Simulation summary

When MgIr4Zn2Ge (P4/mmm) is calculated with r2SCAN meta-GGA, the E_hull is 5 meV/atom, the crystal binding energy relative to isolated atoms is 4.96 eV per atom, the electronic DOS g(EF) is 0.22 per eV per atom, the unenhanced Sommerfeld coefficient γ is 4.24 mJ/(mol K²), the ρ is 14.96 g cm⁻³ and the formation energy E_f calculated with spin–orbit coupling (SOC) is -0.301 eV per atom.
When trigonal Ag2IrBr6 (P-31m) is calculated with r²SCAN+rVV10, the E_hull is 7 meV/atom, the crystal binding energy relative to isolated atoms is 2.91 eV per atom, the electronic DOS g(EF) is 0.88 per eV per atom, the unenhanced Sommerfeld coefficient γ is 18.63 mJ/(mol K²), the ρ is 6.13 g cm⁻³ and the formation energy E_f calculated with spin–orbit coupling (SOC) is -0.371 eV per atom.
When monoclinic YCu11Si (C2/m) is calculated with r2SCAN meta-GGA, the E_hull is 28 meV/atom, the crystal binding energy relative to isolated atoms is 4.11 eV per atom, the electronic DOS g(EF) is 0.34 per eV per atom, the unenhanced Sommerfeld coefficient γ is 10.4 mJ/(mol K²) and the ρ is 8.09 g cm⁻³.
We ran r²SCAN+rVV10 on hexagonal HfTe2 (P63mc) and found that its E_hull is 7 meV/atom, its crystal binding energy relative to isolated atoms is 4.87 eV per atom, its electronic DOS g(EF) is 0.14 per eV per atom, its unenhanced Sommerfeld coefficient γ is 0.96 mJ/(mol K²), its ρ is 7.66 g cm⁻³ and its formation energy E_f calculated with spin–orbit coupling (SOC) is -0.972 eV per atom.
When tetragonal ScIrSi3 (I4mm) is calculated with r2SCAN meta-GGA, the E_hull is 108 meV/atom, the crystal binding energy relative to isolated atoms is 5.69 eV per atom, the electronic DOS g(EF) is 0.27 per eV per atom, the unenhanced Sommerfeld coefficient γ is 3.15 mJ/(mol K²), the ρ is 6.60 g cm⁻³ and the formation energy E_f calculated with spin–orbit coupling (SOC) is -0.650 eV per atom.
When cubic NbMoCr4 (F-43m) is calculated with r2SCAN meta-GGA, the E_hull is 282 meV/atom, the crystal binding energy relative to isolated atoms is 4.10 eV per atom, the electronic DOS g(EF) is 1.14 per eV per atom, the unenhanced Sommerfeld coefficient γ is 16.08 mJ/(mol K²) and the ρ is 8.22 g cm⁻³.
We ran r2SCAN meta-GGA on tetragonal Y3Cu4P4O2 (I4/mmm) and found that its E_hull is 18 meV/atom, its crystal binding energy relative to isolated atoms is 5.15 eV per atom, its electronic DOS g(EF) is 0.17 per eV per atom, its unenhanced Sommerfeld coefficient γ is 5.1 mJ/(mol K²) and its ρ is 5.68 g cm⁻³.
When tetragonal LaMg2GeSi (I4mm) is calculated with r2SCAN meta-GGA, the E_hull is 30 meV/atom, the crystal binding energy relative to isolated atoms is 3.74 eV per atom, the electronic DOS g(EF) is 0.44 per eV per atom, the unenhanced Sommerfeld coefficient γ is 5.20 mJ/(mol K²) and the ρ is 4.35 g cm⁻³.
We ran r2SCAN meta-GGA on tetragonal Au2AgIn (I-4m2) and found that its E_hull is 30 meV/atom, its crystal binding energy relative to isolated atoms is 3.18 eV per atom, its electronic DOS g(EF) is 0.28 per eV per atom, its unenhanced Sommerfeld coefficient γ is 2.60 mJ/(mol K²), its ρ is 13.95 g cm⁻³ and its formation energy E_f calculated with spin–orbit coupling (SOC) is -0.149 eV per atom.
When orthorhombic Gd2Ir2Be (Immm) is calculated with r2SCAN meta-GGA, the E_hull is 0.0 meV/atom, the crystal binding energy relative to isolated atoms is 5.97 eV per atom, the electronic DOS g(EF) is 0.44 per eV per atom, the unenhanced Sommerfeld coefficient γ is 5.20 mJ/(mol K²), the ρ is 12.32 g cm⁻³ and the formation energy E_f calculated with spin–orbit coupling (SOC) is -0.740 eV per atom.
We ran r2SCAN meta-GGA on orthorhombic Cu2Nb3Se6 (Cmc21) and found that its E_hull is 4 meV/atom, its crystal binding energy relative to isolated atoms is 4.67 eV per atom, its electronic DOS g(EF) is 0.32 per eV per atom, its unenhanced Sommerfeld coefficient γ is 8.4 mJ/(mol K²) and its ρ is 6.65 g cm⁻³.
We ran r2SCAN meta-GGA on TiNiPtGa (I-4m2) and found that its E_hull is 13 meV/atom, its crystal binding energy relative to isolated atoms is 5.19 eV per atom, its electronic DOS g(EF) is 0.15 per eV per atom, its unenhanced Sommerfeld coefficient γ is 1.44 mJ/(mol K²), its ρ is 11.13 g cm⁻³ and its formation energy E_f calculated with spin–orbit coupling (SOC) is -0.724 eV per atom.
We ran r2SCAN meta-GGA on orthorhombic SrMg7Al5 (Imm2) and found that its E_hull is 21 meV/atom, its crystal binding energy relative to isolated atoms is 2.52 eV per atom, its electronic DOS g(EF) is 0.37 per eV per atom, its unenhanced Sommerfeld coefficient γ is 11.2 mJ/(mol K²) and its ρ is 2.35 g cm⁻³.
We ran r2SCAN meta-GGA on Ca2PtSi (Amm2) and found that its E_hull is 52 meV/atom, its crystal binding energy relative to isolated atoms is 4.48 eV per atom, its electronic DOS g(EF) is 0.54 per eV per atom, its unenhanced Sommerfeld coefficient γ is 5.08 mJ/(mol K²), its ρ is 5.13 g cm⁻³ and its formation energy E_f calculated with spin–orbit coupling (SOC) is -0.838 eV per atom.
We ran r2SCAN meta-GGA on tetragonal TaCoAl5 (P4/mmm) and found that its E_hull is 97 meV/atom, its crystal binding energy relative to isolated atoms is 4.68 eV per atom, its electronic DOS g(EF) is 0.43 per eV per atom, its unenhanced Sommerfeld coefficient γ is 7.14 mJ/(mol K²), its ρ is 5.87 g cm⁻³ and its formation energy E_f calculated with spin–orbit coupling (SOC) is -0.298 eV per atom.
We ran r2SCAN meta-GGA on cubic Cu3Ge (Fm-3m) and found that its E_hull is 66 meV/atom, its crystal binding energy relative to isolated atoms is 3.82 eV per atom, its electronic DOS g(EF) is 0.22 per eV per atom, its unenhanced Sommerfeld coefficient γ is 2.08 mJ/(mol K²) and its ρ is 8.78 g cm⁻³.
When C14 Laves phase HoRe2 is calculated with r2SCAN meta-GGA (remark: 4f levels left out), the E_hull is 0.0 meV/atom, the electronic DOS g(EF) is 0.71 per eV per atom, the unenhanced Sommerfeld coefficient γ is 4.98 mJ/(mol K²), the ρ is 16.22 g cm⁻³ and the formation energy E_f calculated with spin–orbit coupling (SOC) is -0.304 eV per atom.
When tetragonal LaHfTaIr2 (I-4m2) is calculated with r2SCAN meta-GGA, the E_hull is 9 meV/atom, the crystal binding energy relative to isolated atoms is 7.30 eV per atom, the electronic DOS g(EF) is 0.56 per eV per atom, the unenhanced Sommerfeld coefficient γ is 6.65 mJ/(mol K²), the ρ is 13.48 g cm⁻³ and the formation energy E_f calculated with spin–orbit coupling (SOC) is -0.813 eV per atom.
We ran r2SCAN meta-GGA on monoclinic CuOsO4 (P2/c) and found that its E_hull is 16 meV/atom, its crystal binding energy relative to isolated atoms is 4.86 eV per atom, its electronic DOS g(EF) is 0.31 per eV per atom, its unenhanced Sommerfeld coefficient γ is 4.44 mJ/(mol K²), its ρ is 8.40 g cm⁻³ and its formation energy E_f calculated with spin–orbit coupling (SOC) is -0.969 eV per atom.
We ran r2SCAN meta-GGA on TaRh2Zn (I4/mmm) and found that its E_hull is 0.0 meV/atom, its crystal binding energy relative to isolated atoms is 5.73 eV per atom, its electronic DOS g(EF) is 0.28 per eV per atom, its unenhanced Sommerfeld coefficient γ is 2.68 mJ/(mol K²), its ρ is 12.94 g cm⁻³ and its formation energy E_f calculated with spin–orbit coupling (SOC) is -0.655 eV per atom.
We ran r2SCAN meta-GGA on monoclinic MgAg6Zn2 (C2/c) and found that its E_hull is 37 meV/atom, its crystal binding energy relative to isolated atoms is 2.47 eV per atom, its electronic DOS g(EF) is 0.26 per eV per atom, its unenhanced Sommerfeld coefficient γ is 5.49 mJ/(mol K²) and its ρ is 8.83 g cm⁻³.
When Pb2PuI6 (C2/m) is calculated with r²SCAN+rVV10, the E_hull is 55 meV/atom, the crystal binding energy relative to isolated atoms is 3.01 eV per atom, the electronic DOS g(EF) is 0.09 per eV per atom, the unenhanced Sommerfeld coefficient γ is 1.80 mJ/(mol K²), the ρ is 6.17 g cm⁻³ and the formation energy E_f calculated with spin–orbit coupling (SOC) is -0.853 eV per atom.
We ran r2SCAN meta-GGA on Ta6W5Cr (Immm) and found that its E_hull is 31 meV/atom, its crystal binding energy relative to isolated atoms is 7.65 eV per atom, its electronic DOS g(EF) is 0.58 per eV per atom, its unenhanced Sommerfeld coefficient γ is 16.3 mJ/(mol K²), its ρ is 17.11 g cm⁻³ and its formation energy E_f calculated with spin–orbit coupling (SOC) is -0.057 eV per atom.
When rhombohedral YbIn2P2 (R-3m) is calculated with r2SCAN meta-GGA, the E_hull is 0.0 meV/atom, the crystal binding energy relative to isolated atoms is 3.50 eV per atom, the electronic DOS g(EF) is 0.06 per eV per atom, the unenhanced Sommerfeld coefficient γ is 0.75 mJ/(mol K²), the ρ is 6.35 g cm⁻³ and the formation energy E_f calculated with spin–orbit coupling (SOC) is -0.769 eV per atom.
We ran r2SCAN meta-GGA on C14 MgCo2 (P63/mmc) and found that its E_hull is 24 meV/atom, its crystal binding energy relative to isolated atoms is 3.70 eV per atom, its electronic DOS g(EF) is 0.78 per eV per atom, its unenhanced Sommerfeld coefficient γ is 5.52 mJ/(mol K²) and its ρ is 5.96 g cm⁻³.
We ran r2SCAN meta-GGA on hexagonal Sc3Pd2PtIn3 (P-62m) and found that its E_hull is 42 meV/atom, its crystal binding energy relative to isolated atoms is 4.54 eV per atom, its electronic DOS g(EF) is 0.84 per eV per atom, its unenhanced Sommerfeld coefficient γ is 17.82 mJ/(mol K²), its ρ is 8.40 g cm⁻³ and its formation energy E_f calculated with spin–orbit coupling (SOC) is -0.854 eV per atom.
We ran r2SCAN meta-GGA on orthorhombic Fe7Al3H2 (Cmmm) and found that its E_hull is 43 meV/atom, its crystal binding energy relative to isolated atoms is 4.14 eV per atom, its electronic DOS g(EF) is 0.46 per eV per atom, its unenhanced Sommerfeld coefficient γ is 13.1 mJ/(mol K²) and its ρ is 6.18 g cm⁻³.
When hexagonal Ba4RhCuZn2 (P-6m2) is calculated with r²SCAN+rVV10, the E_hull is 6 meV/atom, the crystal binding energy relative to isolated atoms is 2.99 eV per atom, the electronic DOS g(EF) is 0.61 per eV per atom, the unenhanced Sommerfeld coefficient γ is 11.52 mJ/(mol K²) and the ρ is 4.82 g cm⁻³.
We ran r2SCAN meta-GGA on monoclinic Ca3Pd7Bi4 (C2/m) and found that its E_hull is 6 meV/atom, its crystal binding energy relative to isolated atoms is 3.75 eV per atom, its electronic DOS g(EF) is 0.41 per eV per atom, its unenhanced Sommerfeld coefficient γ is 13.4 mJ/(mol K²), its ρ is 9.26 g cm⁻³ and its formation energy E_f calculated with spin–orbit coupling (SOC) is -0.569 eV per atom.
We ran r2SCAN meta-GGA on Ti10Sn3Sb3 (P-62m) and found that its E_hull is 18 meV/atom, its crystal binding energy relative to isolated atoms is 4.49 eV per atom, its electronic DOS g(EF) is 0.53 per eV per atom, its unenhanced Sommerfeld coefficient γ is 19.8 mJ/(mol K²), its ρ is 6.59 g cm⁻³ and its formation energy E_f calculated with spin–orbit coupling (SOC) is -0.472 eV per atom.
When tetragonal RhPt2Cu5 (I4/mmm) is calculated with r2SCAN meta-GGA, the E_hull is 63 meV/atom, the crystal binding energy relative to isolated atoms is 4.61 eV per atom, the electronic DOS g(EF) is 0.81 per eV per atom, the unenhanced Sommerfeld coefficient γ is 15.28 mJ/(mol K²), the ρ is 13.1 g cm⁻³ and the formation energy E_f calculated with spin–orbit coupling (SOC) is -0.075 eV per atom.
We ran r2SCAN meta-GGA on orthorhombic NiZn2Al (Pmmn) and found that its E_hull is 100 meV/atom, its crystal binding energy relative to isolated atoms is 3.05 eV per atom, its electronic DOS g(EF) is 0.28 per eV per atom, its unenhanced Sommerfeld coefficient γ is 2.68 mJ/(mol K²) and its ρ is 7.03 g cm⁻³.